1. tetragonal HfZr3Au2 (P4mm): DFT-r2SCAN volume of the conventional unit cell 125.6 Å³, number of formula units Z 1
2. tetragonal La2SnSe (I41/amd): DFT-r2SCAN volume of the conventional unit cell 518.7 Å³, number of atoms in the cell 16
3. La3TiO4Cl5 (Pnma): DFT-HSE06 unit cell volume 1009 Å³, number of formula units Z 4
4. BaThS6 (Pm-3): DFT-HSE06 unit cell volume (8 atoms) 177.0 Å³
5. triclinic K4GaF5 (P1): r2SCAN+rVV10 cell volume V (10 atoms) 180.9 Å³
6. tetragonal LaZn4 (I4/mmm): DFT-r2SCAN volume of the conventional unit cell (10 atoms) 193.5 Å³
7. cubic lanthanum ferrite: DFT-PBE unit cell volume 57.91 Å³, number of atoms in the cell 5
8. monoclinic HfTiRuPtSb2 (Cc): DFT-r2SCAN volume of the unit cell 484.2 Å³, number of atoms in the cell 24
9. trigonal germanium selenide (P3m1): SCAN+rVV10 volume of the conventional unit cell (Z = 1) 52.73 Å³
10. monoclinic Ge2Bi2Se5 (Cm): PET-MAD-S 1.6 (machine-learned potential) unit cell volume (Z = 2) 506.4 Å³
11. Ca6SnSbO2 (Fm-3m): DFT-r2SCAN cell volume V (Z = 4) 886.0 Å³, volume per atom 22.15 Å³
12. Sn2GeSiO8 (C2): DFT-PBEsol conventional cell volume 385.7 Å³, number of atoms in the cell 24
13. monoclinic HgZnAs4 (P21/c): DFT-HSE06 unit cell volume 611.0 Å³, number of formula units Z 4
14. rhombohedral strontium subnitride (R-3m): DFT-PBEsol unit cell volume (hexagonal axes) 260.2 Å³, number of atoms in the cell 9
15. rhombohedral LiIr2AgO6 (R3): mBEEF unit cell volume (hexagonal axes, Z = 3) 317.1 Å³, volume per atom 10.57 Å³
16. B1 barium oxide: DFT-HSE06 conventional cell volume (8 atoms) 169.4 Å³
17. monoclinic TaNb2C3 (C2/m): DFT-r2SCAN volume of the conventional unit cell 268.5 Å³, number of atoms in the cell 24, volume per atom 11.19 Å³
18. orthorhombic Sr4Cr2InO9 (Fmm2): PBE+U conventional cell volume 889.0 Å³, number of formula units Z 4
19. Ti3Cu4Ga2 (P-62m): r2SCAN+SOC cell volume 126.9 Å³, number of atoms in the cell 9
20. tetragonal Ca5Zn4Ga (P4/mmm): DFT-PBEsol cell volume 235.7 Å³, number of atoms in the cell 10
21. monoclinic LiBi7SbInTe14 (Pm): MACE-MPA-0+D3(BJ) (machine-learned potential) unit cell volume (24 atoms) 775.9 Å³, volume per atom 32.33 Å³
22. rhombohedral Ti2GaN (R-3m): HISS volume of the conventional unit cell (hexagonal axes) 151.6 Å³, number of formula units Z 3
23. tetragonal WIr8 (I4/mmm): DFT-r2SCAN unit cell volume (18 atoms) 258.3 Å³
24. trigonal PdNiAl3 (P3m1): DFT (LDA) volume of the conventional unit cell (5 atoms) 71.64 Å³